Calculated properties

crystal & symmetry & theory & result \\
\hline
CuBiO3 & R-3c & PBE & volume of the unit cell (hexagonal axes) 410.9 Å³; number of formula units Z 6 \\
monoclinic K$_{3}$Cu$_{2}$AuAs$_{2}$ & #12 & r2SCAN+rVV10 & volume of the unit cell 393.1 Å³; number of formula units Z 2; volume per atom 24.57 Å³ \\